First-principles data

According to r2SCAN meta-GGA, Y5AlSe4 (I4/m) has an elastic tensor component C$_{11}$ of 155 GPa, an elastic tensor component C$_{12}$ of 36.2 GPa, an elastic tensor component C$_{13}$ of 21.1 GPa, an elastic tensor component C$_{33}$ of 185 GPa, an elastic tensor component C$_{44}$ of 31.5 GPa and an elastic tensor component C$_{66}$ of 45.0 GPa.